We ran DFT (r2SCAN) on HfZr (C2/m) and found that its avg. Bader vol. (Hf) is 25.1 Å³ and its avg. Bader vol. (Zr) is 20.8 Å³.